Mo5As4 (I4/m) by r2SCAN+rVV10 => enthalpy of formation -0.33 eV per atom
Ni9SiSb2 (P-3m1) by r²SCAN => enthalpy of formation -0.18 eV per atom